With r²SCAN, we obtain for Al9Fe3La2 in C2/c, no. 15 a nearest neighbours (Fe–Al) of 2.58 Å, a nearest neighbours (Al–Al) of 2.60 Å and a nearest neighbours (La–Al) of 3.10 Å. With r2SCAN+U, we obtain for Cu2Li2O6Te in C2/m, no. 12 a nearest neighbours (Te–O) of 1.93 Å, a nearest neighbours (Cu–O) of 1.96 Å and a nearest neighbours (Li–O) of 2.04 Å.